{"formula": "O3 Sc1 Y1", "sg": "R-3", "case": "holes in the valence band", "xc": "r²SCAN + spin-orbit coupling", "S at carrier concentration 1e+18 cm⁻³ and T = 900 K [μV K⁻¹]": 903, "S at carrier concentration 1e+19 cm⁻³ and T = 900 K [μV K⁻¹]": 705, "S at carrier concentration 1e+20 cm⁻³ and T = 900 K [μV K⁻¹]": 506, "S at carrier concentration 1e+21 cm⁻³ and T = 900 K [μV K⁻¹]": 308}
{"formula": "Ca1 O4 Sc2", "sg": "Pnma", "case": "free carriers (electrons)", "xc": "HSE06 + spin-orbit coupling", "S at carrier concentration 1e+18 cm⁻³ and T = 900 K [μV K⁻¹]": -642, "S at carrier concentration 1e+19 cm⁻³ and T = 900 K [μV K⁻¹]": -444, "S at carrier concentration 1e+20 cm⁻³ and T = 900 K [μV K⁻¹]": -250, "S at carrier concentration 1e+21 cm⁻³ and T = 900 K [μV K⁻¹]": -88}
{"formula": "Ruddlesden-Popper SrSm2Al2O7", "case": "free carriers (electrons)", "xc": "DFT-HSE06", "S at carrier concentration 1e+18 cm⁻³ and T = 900 K [μV K⁻¹]": -569, "S at carrier concentration 1e+19 cm⁻³ and T = 900 K [μV K⁻¹]": -372, "S at carrier concentration 1e+20 cm⁻³ and T = 900 K [μV K⁻¹]": -186, "S at carrier concentration 1e+21 cm⁻³ and T = 900 K [μV K⁻¹]": -54}
{"formula": "Mg6 O8 Sn1", "sg": "Fm-3m", "case": "holes in the valence band", "xc": "HSE06 + spin-orbit coupling", "S at carrier concentration 1e+18 cm⁻³ and T = 900 K [μV K⁻¹]": 835, "S at carrier concentration 1e+19 cm⁻³ and T = 900 K [μV K⁻¹]": 636, "S at carrier concentration 1e+20 cm⁻³ and T = 900 K [μV K⁻¹]": 438, "S at carrier concentration 1e+21 cm⁻³ and T = 900 K [μV K⁻¹]": 240}
{"formula": "AgMnO4", "sg": "P21/c", "case": "holes", "xc": "r²SCAN + spin-orbit coupling", "remark": "The undoped crystal's own electrons and holes change the coefficient by 10 μV/K or more up to 10¹⁸ per cm³ at 600 K and up to 10²⁰ at 900 K, and the second set's often at heavier doping and lower temperature too. Those values hang on the gap, and on giving electrons and holes the same relaxation time. r2SCAN usually makes a gap too narrow. HSE06 gives these bands a gap of 1.41 eV", "S at carrier concentration 1e+18 cm⁻³ and T = 900 K [μV K⁻¹]": 135, "S at carrier concentration 1e+19 cm⁻³ and T = 900 K [μV K⁻¹]": 260, "S at carrier concentration 1e+20 cm⁻³ and T = 900 K [μV K⁻¹]": 354, "S at carrier concentration 1e+21 cm⁻³ and T = 900 K [μV K⁻¹]": 172}
{"formula": "Ba1 F4 Sr1", "sg": "I41/amd", "case": "free carriers (electrons)", "xc": "HSE06 + spin-orbit coupling", "S at carrier concentration 1e+18 cm⁻³ and T = 900 K [μV K⁻¹]": -550, "S at carrier concentration 1e+19 cm⁻³ and T = 900 K [μV K⁻¹]": -354, "S at carrier concentration 1e+20 cm⁻³ and T = 900 K [μV K⁻¹]": -170}
{"formula": "hexagonal ZnTe", "sg": "P63mc", "case": "holes in the valence band", "xc": "r²SCAN + spin-orbit coupling", "S at carrier concentration 1e+18 cm⁻³ and T = 900 K [μV K⁻¹]": 604, "S at carrier concentration 1e+19 cm⁻³ and T = 900 K [μV K⁻¹]": 407, "S at carrier concentration 1e+20 cm⁻³ and T = 900 K [μV K⁻¹]": 222, "S at carrier concentration 1e+21 cm⁻³ and T = 900 K [μV K⁻¹]": 78}
{"formula": "Be1 S2 Zn1", "sg": "Pmc21", "case": "free carriers (electrons)", "xc": "r²SCAN + spin-orbit coupling", "S at carrier concentration 1e+18 cm⁻³ and T = 900 K [μV K⁻¹]": -673, "S at carrier concentration 1e+19 cm⁻³ and T = 900 K [μV K⁻¹]": -476, "S at carrier concentration 1e+20 cm⁻³ and T = 900 K [μV K⁻¹]": -285, "S at carrier concentration 1e+21 cm⁻³ and T = 900 K [μV K⁻¹]": -137}
{"formula": "O8 P1 V1 Y2", "sg": "I-4m2", "case": "free carriers (electrons)", "xc": "r²SCAN + spin-orbit coupling", "S at carrier concentration 1e+18 cm⁻³ and T = 900 K [μV K⁻¹]": -725, "S at carrier concentration 1e+19 cm⁻³ and T = 900 K [μV K⁻¹]": -527, "S at carrier concentration 1e+20 cm⁻³ and T = 900 K [μV K⁻¹]": -330, "S at carrier concentration 1e+21 cm⁻³ and T = 900 K [μV K⁻¹]": -146}
{"formula": "Ba2 Ga1 Li1 S4", "sg": "P21/m", "case": "free carriers (electrons)", "xc": "HSE06 + spin-orbit coupling", "S at carrier concentration 1e+18 cm⁻³ and T = 900 K [μV K⁻¹]": -548, "S at carrier concentration 1e+19 cm⁻³ and T = 900 K [μV K⁻¹]": -351, "S at carrier concentration 1e+20 cm⁻³ and T = 900 K [μV K⁻¹]": -168}
{"formula": "Mg1 S4 Zn3", "sg": "Pm", "case": "holes in the valence band", "xc": "r²SCAN + spin-orbit coupling", "S at carrier concentration 1e+18 cm⁻³ and T = 900 K [μV K⁻¹]": 750, "S at carrier concentration 1e+19 cm⁻³ and T = 900 K [μV K⁻¹]": 552, "S at carrier concentration 1e+20 cm⁻³ and T = 900 K [μV K⁻¹]": 356, "S at carrier concentration 1e+21 cm⁻³ and T = 900 K [μV K⁻¹]": 171}
{"formula": "S1 Te1", "sg": "P1", "case": "holes in the valence band", "xc": "HSE06 + spin-orbit coupling", "S at carrier concentration 1e+18 cm⁻³ and T = 900 K [μV K⁻¹]": 680, "S at carrier concentration 1e+19 cm⁻³ and T = 900 K [μV K⁻¹]": 483, "S at carrier concentration 1e+20 cm⁻³ and T = 900 K [μV K⁻¹]": 291, "S at carrier concentration 1e+21 cm⁻³ and T = 900 K [μV K⁻¹]": 119}
{"formula": "As2 Ga1 In1", "sg": "I-42d", "case": "free carriers (electrons)", "xc": "r²SCAN + spin-orbit coupling", "remark": "The undoped crystal's own electrons and holes change the coefficient by 10 μV/K or more up to 10¹⁸ per cm³ at 900 K, and the second set's often at heavier doping and lower temperature too. Those values hang on the gap, and on giving electrons and holes the same relaxation time. r2SCAN usually makes a gap too narrow. HSE06 gives these bands a gap of 0.80 eV", "S at carrier concentration 1e+18 cm⁻³ and T = 900 K [μV K⁻¹]": -205, "S at carrier concentration 1e+19 cm⁻³ and T = 900 K [μV K⁻¹]": -110}
{"formula": "As2 Ni1 Tm2", "sg": "P63/mmc", "case": "free carriers (electrons)", "xc": "DFT-HSE06", "S at carrier concentration 1e+18 cm⁻³ and T = 900 K [μV K⁻¹]": -27, "S at carrier concentration 1e+19 cm⁻³ and T = 900 K [μV K⁻¹]": -27, "S at carrier concentration 1e+20 cm⁻³ and T = 900 K [μV K⁻¹]": -29, "S at carrier concentration 1e+21 cm⁻³ and T = 900 K [μV K⁻¹]": -40}
{"formula": "In1 O9 Ta3", "sg": "P21/m", "case": "free carriers (electrons)", "xc": "HSE06 + spin-orbit coupling", "S at carrier concentration 1e+18 cm⁻³ and T = 900 K [μV K⁻¹]": -668, "S at carrier concentration 1e+19 cm⁻³ and T = 900 K [μV K⁻¹]": -470, "S at carrier concentration 1e+20 cm⁻³ and T = 900 K [μV K⁻¹]": -278, "S at carrier concentration 1e+21 cm⁻³ and T = 900 K [μV K⁻¹]": -118}
{"formula": "chalcopyrite CdGeAs2", "sg": "I-42d", "case": "holes in the valence band", "xc": "HSE06 + spin-orbit coupling", "S at carrier concentration 1e+18 cm⁻³ and T = 900 K [μV K⁻¹]": 268, "S at carrier concentration 1e+19 cm⁻³ and T = 900 K [μV K⁻¹]": 385, "S at carrier concentration 1e+20 cm⁻³ and T = 900 K [μV K⁻¹]": 220, "S at carrier concentration 1e+21 cm⁻³ and T = 900 K [μV K⁻¹]": 100}
{"formula": "C10H8AgN3O2", "sg": "P2/c", "case": "free carriers (electrons)", "xc": "r²SCAN + spin-orbit coupling", "remark": "The undoped crystal's own electrons and holes change the coefficient by 10 μV/K or more up to 10¹⁹ per cm³ at 900 K, and the second set's often at heavier doping and lower temperature too. Those values hang on the gap, and on giving electrons and holes the same relaxation time. r2SCAN usually makes a gap too narrow. HSE06 gives these bands a gap of 2.16 eV", "S at carrier concentration 1e+19 cm⁻³ and T = 900 K [μV K⁻¹]": -530, "S at carrier concentration 1e+20 cm⁻³ and T = 900 K [μV K⁻¹]": -375, "S at carrier concentration 1e+21 cm⁻³ and T = 900 K [μV K⁻¹]": -177}
{"formula": "Mg2 N4 Nb1 Sc1", "sg": "P2/m", "case": "holes in the valence band", "xc": "HSE06 + spin-orbit coupling", "S at carrier concentration 1e+18 cm⁻³ and T = 900 K [μV K⁻¹]": 694, "S at carrier concentration 1e+19 cm⁻³ and T = 900 K [μV K⁻¹]": 524, "S at carrier concentration 1e+20 cm⁻³ and T = 900 K [μV K⁻¹]": 332, "S at carrier concentration 1e+21 cm⁻³ and T = 900 K [μV K⁻¹]": 162}
{"formula": "rock-salt PbTe", "sg": "Fm-3m", "case": "electrons", "xc": "HSE06 + spin-orbit coupling", "S at carrier concentration 1e+18 cm⁻³ and T = 900 K [μV K⁻¹]": -30, "S at carrier concentration 1e+19 cm⁻³ and T = 900 K [μV K⁻¹]": -130, "S at carrier concentration 1e+20 cm⁻³ and T = 900 K [μV K⁻¹]": -123}
{"formula": "MgGa2Se4", "sg": "I-4", "case": "holes", "xc": "HSE06 + spin-orbit coupling", "S at carrier concentration 1e+18 cm⁻³ and T = 900 K [μV K⁻¹]": 727, "S at carrier concentration 1e+19 cm⁻³ and T = 900 K [μV K⁻¹]": 529, "S at carrier concentration 1e+20 cm⁻³ and T = 900 K [μV K⁻¹]": 333, "S at carrier concentration 1e+21 cm⁻³ and T = 900 K [μV K⁻¹]": 155}
{"formula": "KTlO2", "sg": "R-3m", "case": "holes", "xc": "HSE06 + spin-orbit coupling", "S at carrier concentration 1e+18 cm⁻³ and T = 900 K [μV K⁻¹]": 886, "S at carrier concentration 1e+19 cm⁻³ and T = 900 K [μV K⁻¹]": 688, "S at carrier concentration 1e+20 cm⁻³ and T = 900 K [μV K⁻¹]": 489, "S at carrier concentration 1e+21 cm⁻³ and T = 900 K [μV K⁻¹]": 292}
{"formula": "CaAl2Si2O8", "sg": "P21", "case": "electrons", "xc": "HSE06 + spin-orbit coupling", "S at carrier concentration 1e+18 cm⁻³ and T = 900 K [μV K⁻¹]": -548, "S at carrier concentration 1e+19 cm⁻³ and T = 900 K [μV K⁻¹]": -351, "S at carrier concentration 1e+20 cm⁻³ and T = 900 K [μV K⁻¹]": -167}
{"formula": "Nb2 O11 P2 Sr1", "sg": "R-3m", "case": "free carriers (electrons)", "xc": "r²SCAN + spin-orbit coupling", "S at carrier concentration 1e+18 cm⁻³ and T = 900 K [μV K⁻¹]": -780, "S at carrier concentration 1e+19 cm⁻³ and T = 900 K [μV K⁻¹]": -582, "S at carrier concentration 1e+20 cm⁻³ and T = 900 K [μV K⁻¹]": -388, "S at carrier concentration 1e+21 cm⁻³ and T = 900 K [μV K⁻¹]": -211}
{"formula": "alpha-BaAl2Ge2", "case": "holes in the valence band", "xc": "HSE06 + spin-orbit coupling", "S at carrier concentration 1e+18 cm⁻³ and T = 900 K [μV K⁻¹]": -29, "S at carrier concentration 1e+19 cm⁻³ and T = 900 K [μV K⁻¹]": -25, "S at carrier concentration 1e+20 cm⁻³ and T = 900 K [μV K⁻¹]": 18, "S at carrier concentration 1e+21 cm⁻³ and T = 900 K [μV K⁻¹]": 69}